DFT results

r2SCAN+rVV10, from the Fermi surface gives BaPd2Sn (Pmmn) a mean free-carrier plasma frequency ω_pl of 4.13 eV.